At the r²SCAN+SOC level, GaPdHf [P-6m2] shows a cell volume (Z = 1) of 50.69 Å³.
At the MACE-MPA-0+D3(BJ) (machine-learned potential) level, Al3Ga5Se8 [P3m1] shows a cell volume of 395.9 Å³ and a number of formula units Z of 1.
According to optPBE-vdW, Al2BN3 [Amm2] has a cell volume of 279.2 Å³, a number of formula units Z of 4 and a volume per atom of 11.63 Å³.
According to DFT-PBEsol, BaBiO3 [P-1] has a cell volume (Z = 8) of 671.6 Å³ and a volume per atom of 16.79 Å³.
According to DFT-r2SCAN, Sc6TeO12 [R-3] has a cell volume (hexagonal axes, 57 atoms) of 646.4 Å³ and a volume per atom of 11.34 Å³.
According to DFT-PBEsol, TaTiGe2Si2 [C2] has a cell volume (Z = 2) of 178.0 Å³.
According to PET-MAD-S 1.6 (machine-learned potential), Cd3Os4Si3 [C2/m] has a cell volume of 299.7 Å³ and a number of atoms in the cell of 20.
According to DFT-HSE06, RhIr [P-3m1] has a cell volume (Z = 2) of 55.09 Å³.